First-principles data

We ran r2SCAN on K$_{2}$PtAs$_{2}$ (space group #61) and found that its unit-cell volume is 469.8 Å³ and its number of atoms in the cell is 20.

We ran PBE on NaAlSn$_{2}$ (space group #20) and found that its volume of the conventional unit cell is 452.2 Å³ and its number of formula units Z is 4.

We ran r2SCAN on Na$_{3}$Mg$_{3}$HgPb$_{2}$ (space group #189) and found that its conventional cell volume (9 atoms) is 226.2 Å³.

We ran SevenNet-0 (machine-learned potential) on Cu (space group Fm-3m) and found that its unit cell volume is 47.15 Å³, its number of atoms in the cell is 4 and its volume per atom is 11.79 Å³.

We ran r2SCAN on ordered Ta$_{0.5}$Nb$_{1.5}$MnIn (space group #139) and found that its unit-cell volume (32 atoms) is 543.5 Å³ and its volume per atom is 16.98 Å³.

We ran r2SCAN on BaMg$_{2}$Cu (space group #63) and found that its unit cell volume is 440.2 Å³, its number of formula units Z is 4 and its volume per atom is 27.51 Å³.

We ran r²SCAN+U on sodium ferrite (space group #82) and found that its cell volume (72 atoms) is 976.3 Å³ and its volume per atom is 13.56 Å³.

When In2(CH3)4(B12H12) (space group C2/m) is calculated with r²SCAN+rVV10, the unit cell volume (Z = 2) is 737.5 Å³ and the volume per atom is 8.780 Å³.